SrYAuSe3 in Pnma / r2SCAN+rVV10 / energy above hull 50 meV/atom / cohesive energy 4.73 eV/atom / density 6.75 g/cm³ / formation energy with spin-orbit coupling -1.691 eV/atom
SnGe$_{3}$Te$_{4}$ in Pmn2$_{1}$, #31 / r2SCAN+rVV10 / energy above hull 41 meV/atom / cohesive energy 3.29 eV/atom / density 6.16 g/cm³ / formation energy with spin-orbit coupling -0.074 eV/atom
K$_{5}$Na(S$_{2}$O$_{6}$)$_{2}$Cl$_{2}$ in P4/mnc, #128 / r2SCAN meta-GGA / energy above hull 18 meV/atom / cohesive energy 4.09 eV/atom / density 2.42 g/cm³
K$_{4}$H$_{3}$Br in P-3m1, #164 / r2SCAN+rVV10 / energy above hull 54 meV/atom / cohesive energy 2.20 eV/atom / density 1.95 g/cm³
Cs2MnSnO4 in I-4 / r2SCAN+U / energy above hull 31 meV/atom / density 5.13 g/cm³ / formation energy with spin-orbit coupling -1.829 eV/atom
TbYO$_{2}$Te in P2$_{1}$/m, #11 / r2SCAN meta-GGA (remark: 4f levels left out) / energy above hull 0.0 meV/atom / density 6.61 g/cm³ / formation energy with spin-orbit coupling -3.269 eV/atom
Ba$_{2}$OS in Cmc2$_{1}$, #36 / r2SCAN+rVV10 / energy above hull 129 meV/atom / cohesive energy 5.11 eV/atom / density 4.51 g/cm³
BaMnS$_{3}$ in C2/c, #15 / r2SCAN meta-GGA / energy above hull 0.0 meV/atom / cohesive energy 4.31 eV/atom / density 4.27 g/cm³